First-principles data

| formula | symmetry | theory | result |
|---|---|---|---|
| Ca2WN3 | P-1 | r²SCAN | bulk over shear modulus 2.39; longitudinal sound speed 5.08 km/s; transverse sound speed 2.63 km/s; mean sound speed 2.95 km/s; Debye temperature 354 K; minimum lattice thermal conductivity 0.94 W/(m K) |
| Nb2Mn3Pt | P63/mmc | r²SCAN | computed band gap 0.00 eV |
| LaRhGa5 | P4/mmm | r²SCAN | volume 19.4 Å³/atom |
| CaAgTeI | R-3m | DFT-LDA | mean electron effective mass 0.24 m_e |